## Y-Ti-Hf-Ir compound YTiHfIr$_{2}$ in No. 119
PBEsol results
volume of the conventional unit cell: 200.3 Å³
number of formula units Z: 2

## Ni2AgAl3 in P4/mmm
r2SCAN results
volume of the conventional unit cell (6 atoms): 79.13 Å³

## cesium hexachloropalladate(IV) in No. 225
HSEsol results
volume of the conventional unit cell (Z = 4): 1069 Å³

## CaCoRuP2 in I-4m2
r2SCAN results
volume of the conventional unit cell (10 atoms): 159.8 Å³

## FeCu$_{4}$SeS$_{3}$ in No. 8
PBEsol results
volume of the conventional unit cell (Z = 2): 302.5 Å³

## CeMgSbN in No. 129
r2SCAN results
volume of the conventional unit cell (8 atoms): 172.0 Å³

## La4Fe2Zn2BC in I4/mmm
PBEsol results
volume of the conventional unit cell (20 atoms): 416.8 Å³

## AuGa2 in Fm-3m
MACE-MPA-0 (machine-learned potential) results
volume of the conventional unit cell: 238.9 Å³
number of formula units Z: 4

## La-Co-Sn compound La$_{3}$CoSn in No. 221
PBEsol results
volume of the conventional unit cell (Z = 1): 141.3 Å³
volume per atom: 28.27 Å³

## strontium lutetium zinc silicide (SrLuZn$_{2}$Si$_{2}$) in No. 164
MACE-MPA-0 (machine-learned potential) results
volume of the conventional unit cell: 126.5 Å³
number of atoms in the cell: 6

## beryllium gallium tin arsenide (BeGa$_{2}$SnAs$_{4}$) in No. 82
r2SCAN results
volume of the conventional unit cell (Z = 2): 360.5 Å³

## cesium potassium lanthanum iodide (Cs$_{2}$KLaI$_{6}$) in No. 225
PBEsol results
volume of the conventional unit cell (Z = 4): 2082 Å³